Computed values

Mn2Al3 (space group I4/mmm, #139) / PBEsol+DMFT / electronic specific heat coefficient 46.730 mJ/(mol K²)
AgAuZn14 (space group Amm2, #38) / DFT-r2SCAN / E_hull 34 meV/atom / atomization energy per atom 1.70 eV per atom / electronic DOS g(E_F) 0.19 per eV per atom / γ_band 7.2 mJ/(mol K²) / mass density 8.70 g/cc / ΔE_f with SOC -0.025 eV per atom
Sc2Pd5Si3 (space group Cmc2_1, #36) / DFT-r2SCAN / E_hull 56 meV/atom / atomization energy per atom 5.10 eV per atom / electronic DOS g(E_F) 0.46 per eV per atom / γ_band 10.8 mJ/(mol K²) / mass density 7.51 g/cc
NiSO4·H2O (space group C2/c) / r2SCAN+U / S_vib at 50 K 7.2 J/(mol K) / S_vib at 100 K 28.8 J/(mol K) / S_vib at 200 K 78.3 J/(mol K) / S_vib at 298 K 122.4 J/(mol K) / S_vib at 600 K 226.8 J/(mol K) / S_vib at 1000 K 321.3 J/(mol K)
Ti2Cu3Al (space group Cmmm), (100) surface, 4.1 Å film / PBEsol+DMFT / electronic specific heat coefficient 41.322 mJ/(mol K²)
V10Ge6C (space group P-31m, #162) / DFT-r2SCAN / E_hull 0.0 meV/atom / atomization energy per atom 5.05 eV per atom / electronic DOS g(E_F) 0.69 per eV per atom / γ_band 27.7 mJ/(mol K²) / mass density 7.15 g/cc
Ru2PtAg (space group Pmmm, #47) / PBEsol+DMFT / electronic specific heat coefficient 13.872 mJ/(mol K²)
La3Pt2Ga9 (space group Immm) / DFT-r2SCAN / E_hull 90 meV/atom / atomization energy per atom 4.24 eV per atom / electronic DOS g(E_F) 0.34 per eV per atom / γ_band 11.2 mJ/(mol K²) / mass density 8.55 g/cc / ΔE_f with SOC -0.760 eV per atom
Co2AgCuAl6 (space group P3m1, #156) / PBEsol+DMFT / electronic specific heat coefficient 10.43 mJ/(mol K²)
HfNiGa (space group P-62m) / DFT-r2SCAN / E_hull 0.0 meV/atom / atomization energy per atom 5.29 eV per atom / electronic DOS g(E_F) 0.25 per eV per atom / γ_band 1.74 mJ/(mol K²) / mass density 11.2 g/cc / ΔE_f with SOC -0.674 eV per atom
PaSc2Os3 (space group P-3m1, #164) / DFT-r2SCAN / E_hull 1 meV/atom / atomization energy per atom 6.96 eV per atom / electronic DOS g(E_F) 0.29 per eV per atom / γ_band 4.08 mJ/(mol K²) / mass density 13.78 g/cc / ΔE_f with SOC -0.504 eV per atom
ZrCoSi (space group Cmcm, #63) / DFT-r2SCAN / E_hull 55 meV/atom / atomization energy per atom 5.79 eV per atom / electronic DOS g(E_F) 0.37 per eV per atom / γ_band 2.64 mJ/(mol K²) / mass density 6.72 g/cc
Zr8C4N3 (space group C2/m) / DFT-r2SCAN / E_hull 21 meV/atom / atomization energy per atom 7.41 eV per atom / electronic DOS g(E_F) 0.24 per eV per atom / γ_band 8.5 mJ/(mol K²) / mass density 6.73 g/cc
ZrMn6Sn6 (space group P6/mmm, #191) / DFT-r2SCAN / S_vib at 50 K 55 J/(mol K) / S_vib at 100 K 176 J/(mol K) / S_vib at 200 K 361 J/(mol K) / S_vib at 298 K 484 J/(mol K) / S_vib at 600 K 705 J/(mol K) / S_vib at 1000 K 870 J/(mol K)
amorphous B50C50 at 2.099 g/cm³ / r2SCAN+rVV10 (remark: a learned potential made the glass) / vibrational entropy (300 K) 0.855 k_B per atom / phonon zero-point energy 136 meV/atom
SrLaZn10 (space group Pmmm, #47) / DFT-r2SCAN / E_hull 10 meV/atom / atomization energy per atom 2.00 eV per atom / electronic DOS g(E_F) 0.34 per eV per atom / γ_band 9.6 mJ/(mol K²) / mass density 6.76 g/cc